Simulation summary

HSE06 predicts that rhombohedral Cm6ReO12 (R-3) has a computed E_gap of 1.8 eV.
r2SCAN predicts that orthorhombic intermetallic La2NiPtZn4 (Amm2) has a DOS at the Fermi level (SOC included) of 0.43 per eV per atom and an atomization energy per atom with SOC of 3.49 eV per atom.
r2SCAN predicts that monoclinic SrGe4O9 (C2) has an electronic contribution to the dielectric constant from r2SCAN of 3.25.
HSE06 gives Zr4CS5 (C2/m) a computed E_gap of 0.0 eV.
r2SCAN gives ScMn2Ga5 (I4/mmm) a G-modulus of 64.0 GPa, a Young's modulus of 154 GPa, a Poisson's ratio (μ) of 0.21, a density of 6.73 g/cm^3, a hydrostatic bulk modulus of 87.7 GPa and a universal anisotropy index (5G_V/G_R + K_V/K_R − 6) of 0.02.
r2SCAN+rVV10 predicts that LaCuSiTe4 (P-42m) (no spin) has a density of 5.93 g/cm^3 and a cohesive energy (E_coh) of 4.02 eV per atom.
r2SCAN+U+rVV10 predicts that orthorhombic lanthanum copper oxide La10Cu7O22 (Cmmm) has a V/N of 14 A^3/atom.
r2SCAN gives monoclinic Sr4NaSb3O12 (P21/c) a Na-projected mean phonon frequency of 268 1/cm, a Sr-projected mean phonon frequency of 131 1/cm, a Sb-projected mean phonon frequency of 234 1/cm and an O-projected mean phonon frequency of 406 1/cm.
r2SCAN gives tetragonal intermetallic Ni3Pt (P4/mmm) an absolute local spin moment on Ni including SOC of 0.83 Bohr magnetons, an absolute local spin moment on Pt including SOC of 0.28 Bohr magnetons and a net spin moment μ_S from a spin-orbit calculation of 2.56 μB per formula unit.
r2SCAN gives monoclinic magnesium tin oxide Mg2Sn9O13 (C2/m) a difference in %R between polarizations (λ = 555 nm) of 56 points.
PBEsol predicts that tetragonal CsIF (I4/mmm) has a computed direct gap E_g,dir of 1.982 eV.
PBEsol gives the point defect Cr_Pb (6-fold site) in red lead (Pb3O4) (1 of 12 replaced) a computed energy separation between the highest filled and lowest empty states of 0.000 eV.